Calculations on Ti4PdZn5 (P4/mmm) with r2SCAN yield an elastic modulus c11 of 148 GPa, an elastic modulus c12 of 110 GPa, an elastic modulus c13 of 118 GPa, an elastic modulus c33 of 132 GPa, an elastic modulus c44 of 102 GPa and an elastic modulus c66 of 104 GPa.
Calculations on La4GeAsSe2 (P2/m) with r2SCAN+rVV10 yield an elastic modulus c11 of 117 GPa, an elastic modulus c12 of 36.1 GPa, an elastic modulus c13 of 50.0 GPa, an elastic modulus c22 of 123 GPa, an elastic modulus c23 of 51.6 GPa and an elastic modulus c33 of 107 GPa.
Calculations on the barium copper oxide Ba2Cu3O6 (P2/m) with r2SCAN yield an elastic modulus c44 of 23.3 GPa, an elastic modulus c55 of 7.8 GPa, an elastic modulus c66 of 8.3 GPa, an elastic modulus c15 of -2.6 GPa, an elastic modulus c25 of -1.7 GPa and an elastic modulus c35 of -0.9 GPa.
Calculations on Ni3 O16 P4 Sb1 (Pm) with r2SCAN+U yield an elastic modulus c11 of 145 GPa, an elastic modulus c12 of 19.6 GPa, an elastic modulus c13 of 41.7 GPa, an elastic modulus c22 of 154 GPa, an elastic modulus c23 of 14.4 GPa and an elastic modulus c33 of 147 GPa.
With r2SCAN, we obtain for Pd6ScO8 (Fm-3m) an elastic modulus c11 of 203 GPa, an elastic modulus c12 of 143 GPa and an elastic modulus c44 of 34.4 GPa.
With r2SCAN+rVV10, we obtain for C13H21NO3 (P2_1) an elastic modulus c11 of 21.4 GPa, an elastic modulus c12 of 5.0 GPa, an elastic modulus c13 of 5.6 GPa, an elastic modulus c22 of 22.9 GPa, an elastic modulus c23 of 6.1 GPa and an elastic modulus c33 of 18.2 GPa.
Calculations on the barium silver phosphide Ba2AgP2 (C2/m) with r2SCAN+rVV10 yield an elastic modulus c11 of 86.4 GPa, an elastic modulus c12 of 27.4 GPa, an elastic modulus c13 of 40.0 GPa, an elastic modulus c22 of 104 GPa, an elastic modulus c23 of 31.6 GPa and an elastic modulus c33 of 84.2 GPa.
With r2SCAN+rVV10, we obtain for CuC10N3H9Cl2 (C2) an elastic modulus c46 of 3.3 GPa.
With r2SCAN, we obtain for intermetallic Ti2AuGa3 (Imm2) an elastic modulus c44 of 68.2 GPa, an elastic modulus c55 of 51.5 GPa and an elastic modulus c66 of 71.7 GPa.
With r2SCAN+rVV10, we obtain for the barium magnesium antimonide Ba2Mg2Sb3 (C2/m) an elastic modulus c44 of 29.8 GPa, an elastic modulus c55 of 27.7 GPa, an elastic modulus c66 of 20.6 GPa, an elastic modulus c15 of -6.6 GPa, an elastic modulus c25 of 3.5 GPa and an elastic modulus c35 of -1.9 GPa.
With r2SCAN, we obtain for B3 F1 Mg5 O9 (Pnma) an elastic modulus c44 of 84.5 GPa, an elastic modulus c55 of 79.0 GPa and an elastic modulus c66 of 83.7 GPa.
Calculations on intermetallic Ni3Zn3Ga (R-3m) with r2SCAN yield an elastic modulus c11 of 254 GPa, an elastic modulus c12 of 110 GPa, an elastic modulus c13 of 77.8 GPa, an elastic modulus c33 of 267 GPa, an elastic modulus c44 of 43.8 GPa and an elastic modulus c14 of 37.1 GPa.